First-principles data

PBEsol gives PdPtAgGa in I4/mmm (-2% biaxial strain in the (001) plane) (remark: without LO-TO splitting) an ω_max(Γ) of 234 cm^-1.
r2SCAN predicts that LiZr4N5 in No. 87 has an orientationally averaged coefficient of linear thermal expansion αL at 300 K from fully quasiharmonic r²SCAN calculations of 7.8 ×10⁻⁶ K⁻¹ and a fraction of the positive contribution to thermal expansion canceled by modes with negative Grüneisen parameters at 300 K (r2SCAN) of 0.00 %.
PBEsol predicts that FePt3Ni4 in No. 71 has a longitudinal sound speed in the polycrystalline material of 5.082 km/s, an aggregate shear-wave velocity VS of 2.654 km/s and a Debye temperature from elastic constants of 381.6 K.
r2SCAN+rVV10 gives BNO4 in No. 14 a volume of 12 Å³/atom.
r2SCAN+rVV10 predicts that HgCdGeS4 in No. 82 has a bulk modulus K of 40 GPa.
r2SCAN+rVV10 predicts that the (001) surface of Tl5Te2I in I4/mcm has a valence band maximum below the vacuum level of 4.6 eV.
r2SCAN+rVV10 with HSE06 band edges gives tetragonal CdZnTe2(112) [zincblende (110)] covered by cubic CdSe(110) a barrier height for holes going from CdSe to CdZnTe2 of -0.820 eV and a barrier height for electrons going from CdZnTe2 to CdSe of -0.959 eV.
MACE-MPA-0 (machine-learned potential) predicts that MoAu4 in R-3m has a minimum optical phonon frequency ω_min at the Γ point (imaginary modes negative) of 29.51 cm^-1.
r2SCAN gives NaNpF5 in No. 15 a volume of 18 Å³/atom.
r2SCAN+D3(BJ)-ATM+SOC predicts that Sb substituting for Te in Cd2HgSeTe2 in C2 (1 in 8) (remark: doubtful: it includes the strain energy of another functional's geometry) has a substitution energy of 1.2 eV.
PET-MAD-S 1.6 (machine-learned potential) predicts that BaCuScSe3 in No. 11 has a bulk modulus K of 48 GPa.
r2SCAN+rVV10 gives Y4SnSbN in No. 63 a magnetisation μ0M of 0.10 T and a Fermi-level spin polarization of 22 %.
r2SCAN with HSE06 band edges gives Ga on the In site (GaIn) in ordered In0.25Ga0.75N in No. 8 (in equilibrium with the phases into which the crystal would decompose) (remark: Its formation energy is below zero at every Fermi level, so either the crystal takes up this defect in bulk, or a competing phase that would limit it isn't listed) an energy of defect formation with the Fermi level at the gap centre of -0.46 eV.
r2SCAN gives ordered CaGa0.5Al0.5 in No. 63 a N(EF) of 0.53 per eV per atom.
PBEsol gives Rh4Ga3Ge in No. 146 a calculated bandgap energy of 0.0 eV.
r2SCAN predicts that SrCa2Ga in Cmcm has a worst-axis resistivity scaling figure of merit ρ0 × λ of 80.7 ×10⁻¹⁶ Ω m² and a spin polarisation of the current of 31 %.